First-principles data

At the r²SCAN level, In2AlSb2As (P3m1) shows a unit cell volume of 372.0 Å³ and a number of atoms in the cell of 12.
According to HSE06, Au6NiBi (P4/mmm) has a unit cell volume (8 atoms) of 145.3 Å³.
At the SevenNet-0 (machine-learned potential) level, ScNbC2 (R-3m) shows a unit cell volume (hexagonal axes) of 146.5 Å³ and a number of formula units Z of 3.
At the GGA-PBEsol level, La6As2Se3S (C2) shows a unit cell volume (24 atoms) of 653.4 Å³.
According to revTPSS, full-Heusler Ru2VGe has a unit cell volume of 212.0 Å³, a number of formula units Z of 4 and a volume per atom of 13.25 Å³.
According to GGA-PBE, rock salt LiF has a unit cell volume (Z = 4) of 66.91 Å³.
According to LAK, Ce3Pd3Bi4 (I-43d) has a unit cell volume (Z = 4) of 1075 Å³.
According to PBE+D3, NaAlO2 (R-3m) has a unit cell volume (hexagonal axes) of 133.3 Å³ and a number of formula units Z of 3.
According to r²SCAN, Zr2Zn2Ga (P4/mbm) has a unit cell volume of 178.7 Å³ and a number of atoms in the cell of 10.
At the TM level, TaRhPt2 (P4/mmm) shows a unit cell volume (4 atoms) of 60.35 Å³.
At the PET-OMat-S (machine-learned potential) level, Ti3Mo2Zn (P4/mmm) shows a unit cell volume of 95.64 Å³, a number of formula units Z of 1 and a volume per atom of 15.94 Å³.
According to GGA-PBEsol, Zr3Pd4In2 (P-3m1) has a unit cell volume (9 atoms) of 161.1 Å³ and a volume per atom of 17.90 Å³.
At the r²SCAN level, NbN2 (I4/mmm) shows a unit cell volume (Z = 4) of 140.2 Å³.
At the PET-MAD-S 1.6 (machine-learned potential) level, Ag2FCl (P4/mmm) shows a unit cell volume of 72.89 Å³ and a number of atoms in the cell of 4.
According to PET-OMat-S (machine-learned potential), Al2BAs3 (P3m1) has a unit cell volume (6 atoms) of 122.4 Å³ and a volume per atom of 20.40 Å³.
At the HSE06 level, HfAu4Hg (C2/m) shows a unit cell volume of 226.0 Å³, a number of atoms in the cell of 12 and a volume per atom of 18.83 Å³.
According to r²SCAN, KNd2NbO6 (C2/m) has a unit cell volume of 606.0 Å³ and a number of formula units Z of 4.
At the HISS level, MnAl (Pm-3m) shows a unit cell volume (2 atoms) of 30.33 Å³.
According to GGA-PBEsol, K2RhF6 (P-3m1) has a unit cell volume (9 atoms) of 131.4 Å³.
According to GGA-PBE, La3Ni2Ga9 (Immm) has a unit cell volume (Z = 2) of 546.3 Å³ and a volume per atom of 19.51 Å³.
According to r²SCAN, Hg2SeS (I-42d) has a unit cell volume (16 atoms) of 445.4 Å³ and a volume per atom of 27.84 Å³.
At the r²SCAN level, Sr2OPo (P4/nmm) shows a unit cell volume of 226.0 Å³, a number of atoms in the cell of 8 and a volume per atom of 28.25 Å³.
At the GGA-PBEsol level, Rb2Ni3S4 (Fmmm) shows a unit cell volume (Z = 4) of 778.5 Å³.
According to r²SCAN, MgAg2Ga6 (P21/c) has a unit cell volume (18 atoms) of 334.3 Å³.
At the r2SCANh level, alpha-Ta5Si3 (I4/mcm) shows a unit cell volume of 503.0 Å³ and a number of formula units Z of 4.
According to r²SCAN, PbLaAlO4 (I4mm) has a unit cell volume of 181.1 Å³ and a number of atoms in the cell of 14.
According to r2SCAN+U, Fe3Pa(BO3)4 (P1) has a unit cell volume (Z = 1) of 206.0 Å³ and a volume per atom of 10.30 Å³.
At the LDA level, Ti3Cu3S8 (R-3m) shows a unit cell volume (hexagonal axes) of 698.6 Å³ and a number of atoms in the cell of 42.
According to GGA-PBE, fluorite-type CoSi2 has a unit cell volume (12 atoms) of 153.9 Å³ and a volume per atom of 12.82 Å³.
According to r²SCAN, Ru3Ni2 (Cmmm) has a unit cell volume (Z = 2) of 123.9 Å³.
According to r²SCAN, Ca2Mg3CdP4 (P-3m1) has a unit cell volume of 434.6 Å³, a number of atoms in the cell of 20 and a volume per atom of 21.73 Å³.
At the r2SCAN+rVV10 level, V2TiMoO8 (Cmm2) shows a unit cell volume of 247.0 Å³ and a number of formula units Z of 2.